Formula & Space group & Theory & Remark & Magnetic moment per formula unit [μB] \\
\hline
tetragonal La$_{12}$ScMg$_3$ & No. 123 & r2SCAN & - & 0.00 \\
tetragonal Cs$_2$NiBr$_5$ & No. 107 & HISS & - & 1.00 \\
hexagonal Au$_2$IrWSe$_6$ & No. 193 & r2SCAN+rVV10 & - & 0.00 \\
rhombohedral Sr$_{24}$SnNb$_{15}$O$_{64}$ & No. 160 & r2SCAN & the magnetic order is undecided & 1.00 \\
monoclinic KLuGe$_2$O$_6$ & No. 15 & r2SCAN+rVV10 & - & 0.00 \\
tetragonal ScZr$_4$N$_4$ & No. 87 & r2SCAN & - & 0.00 \\
double perovskite Cs2NaFeCl6 & Fm-3m & PBEsol & in its own antiferromagnetic order & 0.00 \\
hexagonal HfMn$_6$Sn$_6$ & No. 191 & PBEsol & other calculations of this phase find no net moment & 12.74 \\
cubic Cd$_3$ZnSe$_4$ & No. 215 & r2SCAN+rVV10 & - & 0.00 \\
orthorhombic ZrTe$_5$ (zirconium pentatelluride) & No. 63 & r2SCAN+D4 & - & 0.00 \\
tetragonal RhSbO$_4$ & No. 109 & r2SCAN & - & 0.00 \\
tetragonal Na$_2$Li$_2$Si$_3$O$_8$ & No. 82 & r2SCAN & - & 0.00 \\
trigonal MgSb$_4$Se$_7$ & No. 164 & r2SCAN+rVV10 & - & 0.00 \\
GdWC4 & Pbam, orthorhombic & PBE+U & another spin order may be lower & 7.31 \\
tetragonal Ni$_9$GaAl$_2$ & No. 123 & PBE & - & 2.18 \\
monoclinic Li$_2$Mg$_4$InGa$_3$Al$_2$Te$_{10}$ & No. 3 & r2SCAN+rVV10 & - & 0.00 \\